Simulation summary

a learned potential, harmonic, on a structure that the potential relaxed and DFT didn't predicts that HgTlLiSe₂ [#119] (element: Tl) has a ratio of the lowest phonon gap's upper edge to its lower (1 if there is no gap) by a learned potential of 1.3, a zero-point energy by a learned potential of 23.4 meV per atom, a vibrational entropy at 298 K by a learned potential of 234.5 J/(mol K), a mean frequency of Tl's vibrations by a learned potential of 31 cm⁻¹ and a root-mean-square displacement of Tl along one axis at 298 K by a learned potential of 0.225 Å. PET-OMat, harmonic, on a structure that the potential relaxed and DFT didn't gives Hg₅Sm₃ [#63] a ratio of the lowest phonon gap's upper edge to its lower (1 if there is no gap) by a learned potential of 1, a zero-point energy by a learned potential of 12.7 meV per atom and a vibrational entropy at 298 K by a learned potential of 439.2 J/(mol K).